Cu2GeTe2Se (Imm2)
functional: r2SCAN
magnetic moment per formula unit: 0.00 μB

Mg3BN3 (P4/mmm)
functional: r2SCAN
magnetic moment per formula unit: 0.00 μB

Ti2ReGe2 (P4/mbm)
functional: r2SCAN
magnetic moment per formula unit: 0.00 μB

Co4PtNi2Al (R-3m)
functional: WC
remark: another spin order may be lower
magnetic moment per formula unit: 6.73 μB